When BiCuMo2O8 (space group P1) is calculated with r²SCAN shifted to the HSE06 gap, the principal index of refraction at λ = 589 nm with vibration direction 12° from c is 2.59, the n (λ = 589 nm, E at 13° to a) is 3.57 and the index of refraction at 589 nm along a principal axis tilted 32° from b is 3.80.

When Br3 Fr1 K2 (space group P-3m1, #164) is calculated with r²SCAN+rVV10 shifted to the HSE06 gap, the ordinary refractive index at 589 nm is 1.66 and the refractive index along the c axis at 589 nm is 1.67.

When CaCeAg2Cl8 (space group P2/m) is calculated with r²SCAN+rVV10 shifted to the HSE06 gap, the refractive index along the b axis at 589 nm is 2.21, the n (λ = 589 nm, E at 38° to a) is 2.78 and the principal index of refraction at λ = 589 nm with vibration direction 36° from c is 3.25.

We ran r²SCAN shifted to the HSE06 gap on Ce1 Na3 S6 Sc2 (space group C2/m, #12) and found that its n(589 nm, E ⊥ ab) is 2.10, its refractive index along the b axis at 589 nm is 2.25 and its n (E ∥ a, λ = 589 nm) is 2.25.

We ran r²SCAN shifted to the HSE06 gap on As2 Ba2 Mn2 O1 (space group C2/m, #12) and found that its refractive index along the b axis at 589 nm is 3.39, its n (λ = 589 nm, E at 7° to a) is 3.44 and its refractive index n for 589 nm light polarised almost normal to the a–b plane is 3.87.

We ran r²SCAN shifted to the HSE06 gap on Ba2AmZrO6 (space group P4/mmm) and found that its ordinary refractive index at 589 nm is 2.09 and its refractive index along the c axis at 589 nm is 2.11.

When N5 Sr5 Ta1 (space group Pbcm, #57) is calculated with r²SCAN shifted to the HSE06 gap, the n (E ∥ a, λ = 589 nm) is 2.44, the refractive index along the b axis at 589 nm is 2.52 and the refractive index along the c axis at 589 nm is 2.48.

We ran r²SCAN shifted to the HSE06 gap + spin-orbit coupling on Bi1 Cd1 F1 Sr1 (space group P4/nmm, #129) and found that its ordinary refractive index at 589 nm is 4.14 and its refractive index along the c axis at 589 nm is 3.61.

When Ac1 Bi1 Cs2 Se4 (space group P2/m, #10) is calculated with r²SCAN shifted to the HSE06 gap + spin-orbit coupling, the refractive index n for 589 nm light polarised almost normal to the a–b plane is 2.86, the n (λ = 589 nm, E at 8° to a) is 3.14 and the refractive index along the b axis at 589 nm is 3.45.

We ran r²SCAN+rVV10 shifted to the HSE06 gap on Cs3Pm2DySe6 (space group C2/m) and found that its n(589 nm, E ⊥ ab) is 2.36, its n (E ∥ a, λ = 589 nm) is 2.48 and its refractive index along the b axis at 589 nm is 2.48.

When Ba2 Se5 Sn1 Zn1 (space group Cmc2_1, #36) is calculated with r²SCAN+rVV10 shifted to the HSE06 gap, the n (E ∥ a, λ = 589 nm) is 2.98, the refractive index along the b axis at 589 nm is 2.80 and the refractive index along the c axis at 589 nm is 2.71.

We ran r²SCAN shifted to the HSE06 gap on La5 Li3 O12 Sr3 (space group Pm, #6) and found that its n (λ = 589 nm, E at 10° to a) is 1.99, its principal index of refraction at λ = 589 nm with vibration direction 10° from c is 2.01 and its refractive index along the b axis at 589 nm is 2.03.

We ran r²SCAN+rVV10 shifted to the HSE06 gap on IrF3 (iridium trifluoride) (space group C2/m, #12) and found that its n(589 nm, E ⊥ ab) is 1.68, its n (E ∥ a, λ = 589 nm) is 1.85 and its refractive index along the b axis at 589 nm is 1.85.

When F11 Fe6 O1 (space group Cm, #8) is calculated with r²SCAN+U shifted to the HSE06 gap, the refractive index along the b axis at 589 nm is 1.64, the n (λ = 589 nm, E at 34° to a) is 1.68 and the principal index of refraction at λ = 589 nm with vibration direction 33° from c is 1.99.

We ran r²SCAN+U shifted to the HSE06 gap on Cr1 F6 Sr2 (space group P4_2/mnm, #136) and found that its ordinary refractive index at 589 nm is 1.45 and its refractive index along the c axis at 589 nm is 1.46.

We ran r²SCAN shifted to the HSE06 gap on LiNbAs2O7 (space group P1) and found that its index of refraction at 589 nm along a principal axis tilted 42° from b is 1.87, its n (λ = 589 nm, E at 26° to a) is 2.00 and its principal index of refraction at λ = 589 nm with vibration direction 47° from c is 2.06.